Computed values

Ba3Sc2O5Se (space group P4/mmm), holes | HSE06 with spin–orbit coupling | thermopower at 600 K for a doping level of 1e+18 cm⁻³ 618 μV/K | thermopower at 600 K for a doping level of 1e+19 cm⁻³ 420 μV/K | thermopower at 600 K for a doping level of 1e+20 cm⁻³ 230 μV/K | thermopower at 600 K for a doping level of 1e+21 cm⁻³ 108 μV/K
rhombohedral IrBi₂AgO₆ (space group R3) | r²SCAN | B/G ratio 4.27 | longitudinal sound velocity vL 3.49 km s⁻¹ | transverse elastic wave velocity vt 1.47 km s⁻¹ | Debye-averaged speed of sound 1.67 km s⁻¹ | Debye temperature θD 205 K | κL,min 0.61 W/m-K
Ti5Co6Al (space group Immm) | r²SCAN | density of states at the Fermi level 0.42 per eV per atom
orthorhombic AuRb₄Br₃ (space group Cmmm) | r2SCAN+rVV10 | E_form -1.52 eV per atom
monoclinic TlLiBr₄ (space group C2/m) | rev-vdW-DF2 | E_form -1.07 eV per atom
WₓV₁₋ₓS₂ (x = 0.75) (space group R3m), random mixed crystal | r2SCAN+rVV10 | mean absolute spin magnetic moment within V atomic spheres 0.41 μB
Ta3Te2Se4 (space group P3m1) | r2SCAN+rVV10 | Bader volume averaged over Ta sites 14.7 Å^3 | Bader volume averaged over Te sites 32.8 Å^3 | Bader volume averaged over Se sites 28.3 Å^3
tetragonal CuIrRu (space group P4/nmm) | r²SCAN | magnitude of e²qQ/h at the Cu site 4.32 MHz | max. NQR freq. (Cu) 2.16 MHz
hexagonal AlGaZn₃ (space group P6₃mc) | r²SCAN | V/N 15.3 Å3/atom
InPO₄(001) on top of WSe₂(0001) | r2SCAN+rVV10 | shortest film–substrate distance 2.78 Å
orthorhombic Ag₆Pd₆Ca (space group Immm) | r²SCAN | calculated Eg 0.00 eV
rhombohedral ZnCsSb (space group R3m) | PET-OMat-S (machine-learned potential) | lowest zone-center optical phonon frequency (negative if imaginary) 37.30 cm⁻¹